Simulation summary

- Ti7VN8 [Fm-3m]: DFT (PBEsol) volume 9 Å³/atom
- TaS5 [P21/m]: r²SCAN + SOC (remark: The undoped crystal's own electrons and holes change the coefficient by 10 μV/K or more up to 10²¹ per cm³ at 300 K, up to 10²¹ at 600 K and up to 10²¹ at 900 K, and the second set's often at heavier doping and lower temperature too. Those values, of which some even have their sign reversed, hang on the overlap, and on giving electrons and holes the same relaxation time. r2SCAN can close a real gap. HSE06 gives these bands no gap) undoped conductivity over relaxation time (300 K) 140 ×10¹⁸ per Ω m s, undoped conductivity over relaxation time (600 K) 140 ×10¹⁸ per Ω m s, undoped conductivity over relaxation time (900 K) 140 ×10¹⁸ per Ω m s
- SrLa5Se6 [C2/m]: r²SCAN+rVV10 elastic constant (C11) 117 GPa, elastic constant (C12) 37.8 GPa, elastic constant (C13) 56.6 GPa, elastic constant (C22) 118 GPa, elastic constant (C23) 57.4 GPa, elastic constant (C33) 97.5 GPa
- Ba2WO3F4 (100) [Cc]: r²SCAN+rVV10 surface energy 0.7 J/m2
- α-alumina [R-3c], Cl–N complex (Cl_O–N_O): HSE06 hybrid DFT transition level above valence band (+2/+1) 1.11 eV, transition level below conduction band (+2/+1) 6.99 eV, transition level above valence band (+1/0) 2.63 eV, transition level below conduction band (+1/0) 5.48 eV
- C22H32N6O6 [P-1]: HSE06 hybrid DFT theoretical band gap 4.2 eV
- Ti3MoC3 [Cmcm]: r2SCAN meta-GGA density 5.81 g/cm³, energy above competing phases 79 meV/atom, cohesive energy 6.83 eV/atom, states at Fermi level 0.28 per eV per atom
- CsRb2Ag2Cl7 [I4/mmm]: r²SCAN+rVV10 quadrupole coupling size (Rb) 3.74 MHz, highest NQR line (Rb) 1.87 MHz